Computed values

According to r2SCAN+rVV10, C₁₅H₁₇N₅O₂ (P-1) has a C 2p PDOS per atom integrated over occupied states of 2.7, a centroid of the occupied C 2p PDOS (E_VBM = 0) of -4.73 eV, a H 1s PDOS per atom integrated over occupied states of 0.7, a centroid of the occupied H 1s PDOS (E_VBM = 0) of -4.90 eV, an O 2p PDOS per atom integrated over occupied states of 4.4 and a centroid of the occupied O 2p PDOS (E_VBM = 0) of -3.77 eV.